monolayer MoxW1−xS2 (x = 0.75) stacked on monolayer MgAl2S4 by HSE06 with r²SCAN's spin-orbit shift => computed lower sheet's gap 3.02 eV, computed upper sheet's gap 2.06 eV
monolayer SnS2 stacked on monolayer WTeS by HSE06 with r²SCAN's spin-orbit shift => computed lower sheet's gap 1.649 eV, computed upper sheet's gap 2.457 eV